Calculated properties

β-TeO3(01-12)/monoclinic ScTaO4(010) heterostructure by r2SCAN+rVV10 with HSE06 band edges => valence offset (film less substrate) -1.15 eV, conduction offset (film less substrate) -3.79 eV
wurtzite cadmium oxide (P63mc) by r²SCAN => electrons per atom (filled shells, Cd 4d) 9.9, band centre from the valence band top (filled shells, Cd 4d) -6.50 eV, electrons per atom (filled shells, O 2p) 5.3, band centre from the valence band top (filled shells, O 2p) -1.97 eV
Hg2 Se2 Te1 Zn1 (I-4m2) by r²SCAN (remark: without LO-TO splitting) => top optical phonon 183 cm-1
B1 F6 H1 Rb2 (Cm) by r²SCAN => electrons per atom (filled shells, Rb 4p) 6.0, band centre from the valence band top (filled shells, Rb 4p) -7.00 eV, electrons per atom (filled shells, B 2p) 0.8, band centre from the valence band top (filled shells, B 2p) -5.05 eV, electrons per atom (filled shells, H 1s) 0.3, band centre from the valence band top (filled shells, H 1s) -4.38 eV
Sr2SnTe3 (Immm), 119Sn Mössbauer spectrum by r2SCAN+rVV10 => isomer shift against CaSnO3 or SnO2 (Sn) 3.78 mm/s, quadrupole splitting (Sn) -0.09 mm/s, field gradient Vzz (Sn) 1.03 ×10²¹ V/m², field gradient's asymmetry (Sn) 0.60
aluminum niobate (AlNbO4) (I41md), 300 K by r²SCAN => median speed (heat carriers) 4.4 km/s
Mg2AuZn3 intermetallic (Fmmm) by r²SCAN => nearest neighbours (Zn–Zn) 2.49 Å, nearest neighbours (Au–Zn) 2.58 Å, nearest neighbours (Mg–Zn) 2.92 Å, nearest neighbours (Mg–Au) 2.94 Å
Pt5Cu6Zn intermetallic (Immm) by r²SCAN => interband ε2 (3 eV) 11, interband ε2 (5 eV) 5.2
ditungsten carbide (W2C) (P-31m) by r²SCAN => electron phonon coupling lambda 1.11, three lowest branches share of lambda 30 %, superconducting temperature 13 K, superconducting temperature anisotropic 13 K, superconducting temperature by McMillan's formula 14 K, superconducting temperature by Allen and Dynes formula 15 K; vs experiment: W2C (cubic): superconducting temperature 5.2 K
C4H6O4 (P21/c) by r2SCAN+rVV10 => elastic constant (C11) 72.7 GPa, elastic constant (C12) 14.6 GPa, elastic constant (C13) 44.5 GPa, elastic constant (C22) 25.0 GPa, elastic constant (C23) 8.1 GPa, elastic constant (C33) 51.4 GPa
Heusler MnCo2Si (Fm-3m), +3% biaxial strain parallel to (110) by HSE => net moment 1.29 μB/atom; vs experiment: unstrained MnCo2Si (L2_1 Heusler, Fm-3m): saturation moment per atom 1.25 μB
barium ruthenium oxide (Ba2RuO5) (I4mm) by r²SCAN => strongest infrared line 648 cm-1, strongest infrared line's intensity 1332 km/mol, total infrared intensity 2785 km/mol, highest polar longitudinal frequency 941 cm-1